Simulation summary

Zr6FeSb2 (space group P-62m, hexagonal) was studied in r2SCAN with spin–orbit coupling, where its magnetocrystalline anisotropy constant equals 0.048 MJ/m³ and its magnetic anisotropy ΔE equals 0.059 meV per magnetic atom. VNbWRu3 (space group P4mm, tetragonal) (+0.8% biaxial strain in the (001) plane) was studied in r²SCAN, where its density of states within about 0.2 eV of the Fermi energy equals 0.860 states/eV per atom, its E(ε) − E(0) equals 1.779 meV/atom and its mean in-plane stress σ_∥ (positive = tensile) equals 2.601 GPa. Within r2SCAN with HSE06 band edges, interstitial H in Zn2GeSiN4 (space group P21) (in the growth that favours it most) is found to have a formation energy (E_F = E_g/2) of 1.50 eV. The (001) surface of Mg3MoN4 (space group C2/m) (12.1 Å film) was studied in HSE, where its calculated min. direct gap equals 3.229 eV. Cu2Au6Al (space group Fmmm, orthorhombic) was studied in r²SCAN, where its bulk modulus B_0 equals 148 GPa. Al0.54Y0.46O1.25N0.17 glass was studied in r2SCAN+rVV10 (remark: a learned potential made the glass), where its mass density ρ_m equals 4.18 g/cm^3. Within r²SCAN, L21 TaCo2Ga (-2.4% biaxial strain in the (001) plane) is found to have a softest optical mode frequency at q = 0 (negative if unstable) of 177.3 cm-1. Within r2SCAN shifted to the HSE06 gap, LiAgSO4 (space group I-4, tetragonal) is found to have a refractive index perpendicular to the c axis at 589 nm of 1.61 and a refractive index for 589 nm light polarised parallel to the c-axis of 1.60. Within HSE06 with spin–orbit coupling, HfBe5 (space group P6/mmm, hexagonal) is found to have a thermopower S (undoped, T = 300 K) of 10 uV/K, a thermopower S (undoped, T = 600 K) of 16 uV/K and a thermopower S (undoped, T = 900 K) of 19 uV/K. Ag2RuF6 (space group P4/mnc, tetragonal) was studied in HSE, where its calculated band gap equals 2.5 eV. MnSeO4 (space group Pmn2_1, orthorhombic) was studied in r2SCAN+U, where its bulk/shear modulus ratio equals 2.16, its longitudinal sound velocity equals 5.06 km s⁻¹, its transverse acoustic velocity equals 2.71 km s⁻¹, its Debye sound velocity v_D equals 3.03 km s⁻¹, its Debye temp. equals 387 K and its minimum phonon thermal conductivity equals 1.1 W/m·K. clinoenstatite (MgSiO3) was studied in r²SCAN, where its orientation-averaged linear CTE (100 K) equals 3.3 ppm/K, its orientation-averaged linear CTE (200 K) equals 6.8 ppm/K, its orientation-averaged linear CTE (300 K) equals 8.5 ppm/K, its orientation-averaged linear CTE (400 K) equals 9.4 ppm/K, its orientation-averaged linear CTE (500 K) equals 10.0 ppm/K and its orientation-averaged linear CTE (700 K) equals 10.6 ppm/K. Experimentally, MgSiO3 (P21/c) has a linear thermal expansion coefficient of 13.5 10⁻⁶/K (clinoenstatite, mean up to 1000 C, approximate).